r2SCAN meta-GGA run on MgN₄ReSr₂ (P2₁/m) finished: electronic DOS at the Fermi energy = 0.14 per eV per atom
r2SCAN meta-GGA run on Hf5Si3 (I4/mcm) finished: electronic DOS at the Fermi energy = 0.95 per eV per atom
r2SCAN meta-GGA run on LaZnSnH (P4/nmm) finished: electronic DOS at the Fermi energy = 0.083 per eV per atom
r2SCAN meta-GGA run on Ba₂CuGa₄Pd₃ (P4̄m2) finished: electronic DOS at the Fermi energy = 0.50 per eV per atom
r2SCAN meta-GGA run on Cu₃Pd₂Sc (C2/c) finished: electronic DOS at the Fermi energy = 0.38 per eV per atom
r2SCAN meta-GGA run on CdPb₃Zr₅ (P6₃/mcm) finished: electronic DOS at the Fermi energy = 0.67 per eV per atom
r2SCAN meta-GGA run on O₄PdTi (Cmmm) finished: electronic DOS at the Fermi energy = 0.019 per eV per atom
r2SCAN meta-GGA run on Ca₂GeSiZn₂ (P6̄m2) finished: electronic DOS at the Fermi energy = 0.12 per eV per atom
r2SCAN meta-GGA run on CaRhAg (Imma) finished: electronic DOS at the Fermi energy = 0.73 per eV per atom
r2SCAN meta-GGA run on Ag₂Al₇Y₃ (R3̄m) finished: electronic DOS at the Fermi energy = 0.35 per eV per atom
r2SCAN meta-GGA run on Ga₆MgZn₅ (P2/m) finished: electronic DOS at the Fermi energy = 0.32 per eV per atom
r²SCAN+rVV10 run on CLa₄N (P2/m) finished: electronic DOS at the Fermi energy = 0.63 per eV per atom
r2SCAN meta-GGA run on Al₁₅Tb₄Zr (R3̄m) finished: electronic DOS at the Fermi energy = 0.26 per eV per atom
r²SCAN+U+rVV10 run on Rb2CrCl4 (I4/mmm) finished: electronic DOS at the Fermi energy = 0.10 per eV per atom
r2SCAN meta-GGA run on La₂Pd₂Rh (Amm2) finished: electronic DOS at the Fermi energy = 0.51 per eV per atom
r2SCAN meta-GGA run on Ba3Sr3Pd4 (Amm2) finished: electronic DOS at the Fermi energy = 0.29 per eV per atom